Ba2Cu6P5 (space group I4/mmm); r²SCAN; reflectivity (450 nm): 21 %; reflectivity (550 nm): 28 %; reflectivity (633 nm): 38 %; reflectivity (650 nm): 38 %
ZnSn5 (space group Cmmm); WC; electronic density of states near the Fermi level (within about 0.2 eV): 0.522 states/eV per atom
Rb3ScO3 (space group C2/m); r²SCAN; electron effective mass along a direction 12° from [101]: 0.48 mₑ; electron effective mass along a direction 16° from [10$\bar{1}$]: 0.51 mₑ; electron effective mass along b: 0.57 mₑ
Pt$_5$Zn$_2$Al (space group Pbam); r²SCAN; heat of formation: -0.67 eV/atom
NaNi$_2$IO$_6$ (space group R3); r²SCAN+U shifted to the HSE06 gap; n$_∞$: 1.94; electronic contribution to the dielectric constant: 3.77; 589 nm refractive index: 1.99; long-wavelength birefringence: 0.011; birefringence at 589 nm: 0.011; Abbe coefficient: 28
Cu$_9$Al$_2$Ge (space group P4/mmm); r²SCAN; 3d-projected local density of states at the Fermi level per eV per copper atom: 0.091; 3p-projected local density of states at the Fermi level per eV per aluminum atom: 0.44; 4s-projected local density of states at the Fermi level per eV per germanium atom: 0.066; 4p-projected local density of states at the Fermi level per eV per germanium atom: 0.50
Zr$_2$Ni$_3$Ga (space group P6$_3$/mmc); r²SCAN; Ni NQCC (absolute value): 2.84 MHz; highest pure quadrupole resonance frequency of nickel: 1.56 MHz; V$_{zz}$(Ga): -0.77 ×10²¹ V/m²; EFG asymmetry (Ga): 0.00; Ga NQCC (absolute value): 3.20 MHz; highest pure quadrupole resonance frequency of gallium: 1.60 MHz
Ga$_7$AlN$_8$ (space group R3m); r²SCAN; heat of formation: -0.76 eV/atom
MoO2(NO3)2 (space group P21/c); HSE; theoretical bandgap energy: 4.32 eV
Cd$_x$Mg$_{1-x}$S (x = 0.75)/ZnTe interface, (001) orientation, at the in-plane lattice constant of InP; HSE06 + spin-orbit coupling; conduction band offset ΔE$_c$ (positive if lower in the first layer): 1.210 eV; valence band offset ΔE$_v$ (positive if lower in the second layer): -1.726 eV; theoretical E$_g$(first layer): 2.536 eV; theoretical E$_g$(second layer): 2.021 eV
Mg2(BO3)F (space group Pnma), electrons; r²SCAN + spin-orbit coupling; (PF/τ)_max (300 K): 2.9 ×10¹⁰ W/(m K² s); (PF/τ)_max (600 K): 8.1 ×10¹⁰ W/(m K² s); (PF/τ)_max (900 K): 15 ×10¹⁰ W/(m K² s)
La$_4$Sb$_2$PSe (space group P2/m); r²SCAN+rVV10; elastic stiffness C44: 55.4 GPa; elastic stiffness C55: 55.6 GPa; elastic stiffness C66: 38.9 GPa; elastic stiffness C15: -20.8 GPa; elastic stiffness C25: 20.1 GPa; elastic stiffness C35: -0.7 GPa
La$_2$P$_3$N$_7$ (space group C2/c), T/K = 300; r²SCAN; median mean free path of heat carriers: 140 nm; median group velocity v$_g$ of the heat carriers: 3.8 km s⁻¹; τ$_{median}$ of heat-conducting phonons: 27 ps
HfPdGeSi (space group Pmn21); PBEsol+DMFT; theoretical bandgap energy: 0.00 eV
Cs$_2$LaNpS$_4$ (space group P$\bar{3}$m1); r²SCAN+rVV10; magnetic moment: 0.50 Bohr magnetons per atom
Nb$_5$S$_8$ (space group P312); r²SCAN+rVV10; E$_{exfol}$: 28.8 meV/Å^2